crystal & symmetry & case & theory & remark & surface ionization energy [eV] \\
\hline
MgKAs (001) & P4/nmm & - & r²SCAN+rVV10 & - & 2.13 \\
BiInO3 & Pna21 & (010) surface, ending in O over O and O, from the bulk band edges & DFT-HSE06 & - & 6.66 \\
InCdPS (01-18) & R3m & InCdPS termination above InCdPS, from the bulk band edges & r²SCAN+rVV10 & - & 5.61 \\
V$_{2}$MgO$_{4}$ (110) & I4$_{1}$/a & half a layer of Mg termination above V$_{2}$O$_{4}$, pattern: 1 of 2 that end so, from the bulk band edges & DFT-HSE06 & - & 5.05 \\
KNiPO4·H2O & Pmn21 & (100) surface, ending in O over H, from the bulk band edges & r²SCAN+U & - & 6.37 \\
FeCa$_{3}$O$_{5}$ (10-10) & P6$_{3}$/mmc & - & DFT-r2SCAN & - & 5.24 \\
NaGaO2 & Pna21 & (100) surface & DFT-r2SCAN & - & 5.14 \\
Sn$_{3}$PbTe$_{4}$ (110) & Cmmm & half a layer of PbSn termination above 2 Te, from the bulk band edges & r²SCAN+rVV10 & - & 3.56 \\
Al$_{2}$SrSiO$_{3}$N$_{2}$ (011) & P2$_{1}$2$_{1}$2$_{1}$ & O termination above SrO, from the bulk band edges & DFT-r2SCAN & - & 5.68 \\
SnB$_{4}$S$_{7}$ (010) & Pmn2$_{1}$ & Sn termination above B$_{2}$S$_{2}$, from the bulk band edges & DFT-HSE06 & - & 5.11 \\
CdO (10-11) & P6$_{3}$/mmc & 8.2-Å-thick slab & sX-LDA & doubtful: this k-mesh is coarse for a metal & 6.99 \\
BaO4 & C2/c & (100) surface, 4.9 Å film & DFT-HSE06 & doubtful: this k-mesh is coarse for a metal & 5.16 \\